Crystal; Symmetry; Case; Functional; Remark; Result
α-germanium(II) selenide; Pnma, orthorhombic; Ge-site Nb (Nb_Ge), 12.5% Nb substitution; PBEsol+SOC; doubtful; "total spin moment ms of the cell 0.433 μ_B; largest atomic spin magnetic moment 0.247 μ_B; maximum magnitude of the site-projected orbital moment 0.007 μ_B"
CaCuF5; P-1, triclinic; Ca-site Na (Na_Ca), substituted fraction x = 1/4; HSE03; "not the ground state; doubtful: the cells may be in different spin or electronic states, so their differences needn't come from the stated change"; total spin moment ms of the cell 3 μ_B
Mg2V2O7 (magnesium pyrovanadate); C2/c, monoclinic; neutral vanadium-site vacancy (v_V), 44 atoms per supercell; r2SCAN; -; "total spin moment ms of the cell 1 μ_B; largest atomic spin magnetic moment 0.349 μ_B"
stannite copper cadmium germanium selenide; I-42m, tetragonal; Ge-site As (As_Ge), substituted fraction x = 1/5; MS0; -; "total spin moment ms of the cell 0.926 μ_B; largest atomic spin magnetic moment 0.099 μ_B"
Rb2HgC4N4; I41/amd; neutral O interstitial, 44-atom cell; PBEsol+D3(BJ); -; "total spin moment ms of the cell 2 μ_B; largest atomic spin magnetic moment 1.780 μ_B"
BaCrSeO6; C2, monoclinic; neutral interstitial Ne atom (Ne_i), 27 atoms per supercell; r2SCAN; -; "total spin moment ms of the cell 5.999 μ_B; largest atomic spin magnetic moment 2.008 μ_B"
SrPbSe2; P4/mmm, tetragonal; Pb-site Bi (Bi_Pb), substituted fraction x = 1/8; optB86b-vdW; doubtful; "total spin moment ms of the cell 0.249 μ_B; largest atomic spin magnetic moment 0.096 μ_B"
Al2MnWO8; Cmmm; neutral Mn-on-Al antisite, 48-atom cell; r2SCAN; -; "total spin moment ms of the cell 16 μ_B; largest atomic spin magnetic moment 3.212 μ_B"
CsCuBr3 (cesium tribromocuprate(II)); I4/mmm, tetragonal; neutral Br-site vacancy (V_Br) (site 2 of 2), 30 atoms per supercell; GAM; -; "total spin moment ms of the cell 0.997 μ_B; largest atomic spin magnetic moment 0.255 μ_B"
SrCrF4; I4/mcm, tetragonal; neutral F-site vacancy (V_F), 24 atoms per supercell; PBEsol; -; "total spin moment ms of the cell 17 μ_B; largest atomic spin magnetic moment 3.429 μ_B"
scheelite-type lutetium vanadate; I41/a, tetragonal; Lu-site Ca (Ca_Lu), substituted fraction x = 1/4; r²SCAN+rVV10; -; "total spin moment ms of the cell 1 μ_B; largest atomic spin magnetic moment 0.112 μ_B"
β-NaFeO2-type magnesium tin nitride; -; Sn-site vanadium, substituted fraction x = 1/8; r2SCAN; -; "total spin moment ms of the cell 0.926 μ_B; largest atomic spin magnetic moment 0.737 μ_B"
CdI3; C2, monoclinic; I-site Se (Se_I) (site 2 of 4), substituted fraction x = 1/36; PBEsol; -; "total spin moment ms of the cell 1 μ_B; largest atomic spin magnetic moment 0.504 μ_B"
AgGeSiP3; Cm, monoclinic; Ge-site Fe (Fe_Ge), 25% Fe substitution; WC; doubtful; "total spin moment ms of the cell 0.665 μ_B; largest atomic spin magnetic moment 0.539 μ_B"
La3ScO6; R-3, rhombohedral; neutral Sc-site vacancy (V_Sc) (site 2 of 2), 40 atoms per supercell; r2SCAN; -; "total spin moment ms of the cell 3 μ_B; largest atomic spin magnetic moment 0.155 μ_B"
In2GaSe2S; P3m1, trigonal; Se-site Br (Br_Se) (site 2 of 4), substituted fraction x = 1/16; HLE17; doubtful; total spin moment ms of the cell 0.992 μ_B